At the PET-OMAD-S (machine-learned potential) level, Sn6Te4Se (space group C2, no. 5) shows an elastic-constant Debye temperature T_D of 152.7 K.